DFT results

r²SCAN with HSE06 band edges run on Mo3Ir in contact with a-HfSiO4 (remark: a learned potential made the glass; doubtful) finished: hole barrier = 4.484 eV
r²SCAN with hybrid band edges run on a-La0.6Ga0.4O1.5 on GaN (remark: a learned potential made the glass) finished: hole barrier = 0.789 eV
r²SCAN with hybrid band edges run on a-In0.6Si0.4O1.46N0.16 on 4H-SiC (remark: a learned potential made the glass) finished: hole barrier = 2.286 eV
r²SCAN with hybrid band edges run on a-Zr0.7Sc0.3O1.13N0.48 on GaN (remark: a learned potential made the glass) finished: hole barrier = -0.176 eV
r²SCAN with HSE06 band edges run on crystalline TiAlN2 in contact with a-Al2O3 (remark: a learned potential made the glass; doubtful) finished: hole barrier = 5.285 eV
r²SCAN with hybrid band edges run on amorphous Ta0.8Ge0.2O2.4 on 4H-SiC (remark: a learned potential made the glass) finished: hole barrier = 2.222 eV
r²SCAN with hybrid band edges run on a-Hf0.5Si0.5O1.22N0.52 on GaN (remark: a learned potential made the glass) finished: hole barrier = 0.135 eV
r²SCAN with HSE06 band edges run on Ir3Al in contact with a-ZrO2 (remark: a learned potential made the glass; doubtful) finished: hole barrier = 3.38 eV
r²SCAN with HSE06 band edges run on crystalline AlW in contact with a-HfO2, interfacial oxygen 2 nm⁻² (remark: a learned potential made the glass; doubtful) finished: hole barrier = 4.137 eV
r²SCAN with HSE06 band edges run on largely disordered W3Ba on amorphous Al2O3 with 7 O/nm² between them (remark: a learned potential made the glass; doubtful) finished: hole barrier = 5.26 eV
r²SCAN with HSE06 band edges run on crystalline ScZrN2 on amorphous HfO2 with 7 O/nm² between them (remark: a learned potential made the glass; doubtful) finished: hole barrier = 1.799 eV
r²SCAN with HSE06 band edges run on crystalline Hf3MoN4 on amorphous Al2O3 with 4.5 O/nm² between them (remark: a learned potential made the glass; doubtful) finished: hole barrier = 3.664 eV